{"compound": "La4ZnAl3", "space_group": "R-3m", "method": "r2SCAN", "volume of the conventional unit cell (hexagonal axes, 24 atoms) [Å³]": 660.7}
{"compound": "La2PtTe", "space_group": "R-3m", "method": "r2SCAN+rVV10", "volume of the conventional unit cell (hexagonal axes, Z = 3) [Å³]": 369.1, "volume per atom [Å³]": 30.76}
{"compound": "CuAgZn4Al2Se8", "space_group": "No. 8", "method": "HSE06", "volume of the conventional unit cell [Å³]": 747.4, "number of formula units Z": 2}
{"compound": "Cu2CdSnO4", "space_group": "P-3m1", "method": "MACE-MPA-0 (machine-learned potential)", "volume of the conventional unit cell (Z = 1) [Å³]": 119.8}
{"compound": "3R-niobium diselenide", "method": "LDA", "volume of the conventional unit cell (hexagonal axes, 9 atoms) [Å³]": 185.9}
{"compound": "Mg2HgCdSe4", "space_group": "I-42m", "method": "HSE06", "volume of the conventional unit cell (16 atoms) [Å³]": 443.8}
{"compound": "La2FeScO6", "space_group": "No. 123", "method": "PBEsol", "volume of the conventional unit cell (10 atoms) [Å³]": 119.5}
{"compound": "Fe2SbO6", "space_group": "No. 136", "method": "r2SCAN+U", "volume of the conventional unit cell (18 atoms) [Å³]": 193.9}
{"compound": "TiNb2CN2", "space_group": "No. 8", "method": "HSEsol", "volume of the conventional unit cell (Z = 2) [Å³]": 124.8}
{"compound": "La2ON", "space_group": "I41/amd", "method": "r2SCAN", "volume of the conventional unit cell (Z = 4) [Å³]": 284.6}
{"compound": "MgGeP2O8", "space_group": "No. 12", "method": "r2SCAN", "volume of the conventional unit cell (Z = 2) [Å³]": 249.7, "volume per atom [Å³]": 10.40}
{"compound": "Y4LaAl5", "space_group": "P4/mmm", "method": "r2SCAN+rVV10", "volume of the conventional unit cell (10 atoms) [Å³]": 240.0, "volume per atom [Å³]": 24.00}
{"compound": "LaYNb2O8", "space_group": "No. 5", "method": "PBEsol", "volume of the conventional unit cell (24 atoms) [Å³]": 307.3}
{"compound": "ErGa3", "space_group": "No. 221", "method": "MACE-MPA-0 (machine-learned potential)", "volume of the conventional unit cell (Z = 1) [Å³]": 76.85, "volume per atom [Å³]": 19.21}
{"compound": "niobium pentoxide (Nb2O5)", "space_group": "No. 59", "method": "BLYP", "volume of the conventional unit cell [Å³]": 206.6, "number of atoms in the cell": 14, "volume per atom [Å³]": 14.75}
{"compound": "Sn3Ge3Si2", "space_group": "No. 42", "method": "optB88-vdW", "volume of the conventional unit cell [Å³]": 881.3, "number of formula units Z": 4}
{"compound": "MgTiRh4Zn2", "space_group": "P4/mmm", "method": "PET-OMAD-S (machine-learned potential)", "volume of the conventional unit cell [Å³]": 109.3, "number of formula units Z": 1, "volume per atom [Å³]": 13.66}
{"compound": "Pd5CuP", "space_group": "P4/mmm", "method": "SevenNet-l3i5 (machine-learned potential)", "volume of the conventional unit cell (Z = 1) [Å³]": 105.3, "volume per atom [Å³]": 15.04}
{"compound": "MgHg7Zn24Se32", "space_group": "No. 8", "method": "HSEsol", "volume of the conventional unit cell (Z = 2) [Å³]": 3025}
{"compound": "Pd2NiPtGe2", "space_group": "P-4m2", "method": "PBEsol", "volume of the conventional unit cell [Å³]": 86.51, "number of atoms in the cell": 6, "volume per atom [Å³]": 14.42}
{"compound": "Na2CoGeO4", "space_group": "No. 7", "method": "r2SCAN+U", "volume of the conventional unit cell (Z = 2) [Å³]": 213.6}
{"compound": "IrGa", "space_group": "No. 62", "method": "BEEF-vdW", "volume of the conventional unit cell [Å³]": 124.0, "number of formula units Z": 4}
{"compound": "AgCu2F5", "space_group": "P21/m", "method": "r2SCAN+U", "volume of the conventional unit cell [Å³]": 200.3, "number of formula units Z": 2}
{"compound": "Na3U2TiS6", "space_group": "No. 12", "method": "r2SCAN", "volume of the conventional unit cell (Z = 2) [Å³]": 526.6}
{"compound": "CdTiPt6", "space_group": "No. 123", "method": "PBEsol", "volume of the conventional unit cell (Z = 1) [Å³]": 121.9}
{"compound": "WMo2TiSe8", "space_group": "No. 156", "method": "BEEF-vdW", "volume of the conventional unit cell [Å³]": 273.0, "number of atoms in the cell": 12}
{"compound": "PbCl2-type thorium disulfide", "space_group": "No. 62", "method": "revTPSS", "volume of the conventional unit cell [Å³]": 267.6, "number of formula units Z": 4, "volume per atom [Å³]": 22.30}
{"compound": "YCr6Sn2Ge4", "space_group": "P6/mmm", "method": "PBEsol", "volume of the conventional unit cell [Å³]": 193.3, "number of formula units Z": 1}
{"compound": "lead cyanamide (PbCN2)", "space_group": "No. 194", "method": "r2SCAN", "volume of the conventional unit cell [Å³]": 139.4, "number of formula units Z": 2}
{"compound": "β-germanium nitride", "space_group": "No. 176", "method": "r2SCAN+D3(BJ)", "volume of the conventional unit cell (14 atoms) [Å³]": 172.6}
{"compound": "Ir9O", "space_group": "No. 12", "method": "r2SCAN", "volume of the conventional unit cell [Å³]": 551.6, "number of atoms in the cell": 40}
{"compound": "Cd8Zn3PtTe12", "space_group": "No. 1", "method": "r2SCAN+rVV10", "volume of the conventional unit cell [Å³]": 770.9, "number of atoms in the cell": 24}